Simulation summary

| Compound | Symmetry | Method | Remark | Result |
|---|---|---|---|---|
| rock salt EuO | - | PET-OMat (a learned potential that was trained on PBE), at its own relaxed structure and not DFT's | - | unit-cell volume (8 atoms) 131.2 Å³ |
| Sr2Mn2SnGe | Imma | HSE06 | not the ground state; doubtful | volume of the unit cell (24 atoms) 656.5 Å³ |
| CaCdIn(OH)S3 | No. 160 | HSE06+D3 | - | unit cell volume (hexagonal axes, Z = 3) 419.3 Å³; volume per atom 17.47 Å³ |
| ordered Hf0.25Ti0.75C | No. 221 | rSCAN | - | conventional cell volume (8 atoms) 85.94 Å³ |
| ordered Ge0.875Si0.125 | No. 8 | HSE06 | - | unit-cell volume (16 atoms) 360.9 Å³ |
| Na2Ga2Te3 | No. 155 | r2SCANh | - | unit cell volume (hexagonal axes, Z = 6) 1276 Å³ |
| In2PAs | No. 156 | PBEsol | - | unit cell volume 214.1 Å³; number of formula units Z 2 |
| Ta2Ti3Ge | No. 166 | r2SCAN | - | conventional cell volume (hexagonal axes, Z = 3) 299.6 Å³ |
| Pt | Fm-3m | MACE-MPA-0 (machine-learned potential) | - | unit cell volume (4 atoms) 62.88 Å³ |
| Zr5In3 | No. 69 | PBEsol | - | unit cell volume 689.5 Å³; number of atoms in the cell 32 |
| Y2CSe | No. 166 | PET-OMat-S (machine-learned potential) | - | cell volume V (hexagonal axes) 242.7 Å³; number of atoms in the cell 12 |
| CaPd4Zn2 | No. 139 | r2SCAN | - | unit cell volume 230.4 Å³; number of formula units Z 2; volume per atom 16.46 Å³ |
| BaSr5Si2O10 | No. 42 | PET-OMAD-S (machine-learned potential) | - | volume of the unit cell 1044 Å³; number of formula units Z 4 |
| Eu2HgCd | No. 139 | PBE | - | volume of the unit cell 238.4 Å³; number of formula units Z 2 |
| MgHg5S3Se3 | No. 156 | CAM-B3LYP | - | conventional cell volume (12 atoms) 327.4 Å³; volume per atom 27.29 Å³ |
| LiMn2BiO4 | No. 129 | PBE+U | - | volume of the conventional unit cell (Z = 2) 236.3 Å³ |